Simulation summary

filled skutterudite LaFe4As12 [Im-3] | DFT-r2SCAN | minimum Fe–As interatomic distance 2.36 Å | minimum La–As interatomic distance 3.14 Å